ordered Mg0.8Zn0.2In (P4/mmm) | r2SCAN | nearest neighbours (Zn–In): 3.02 Å | nearest neighbours (Mg–In): 3.15 Å